DFT results

rhombohedral Mg₂Ni₃Rh (space group R3̄m) by DFT-r2SCAN → unit-cell volume (hexagonal axes) 243.2 Å³, number of formula units Z 3
orthorhombic MnNiGe (space group Pnma) by DFT-r2SCAN → cell volume (12 atoms) 158.4 Å³, volume per atom 13.20 Å³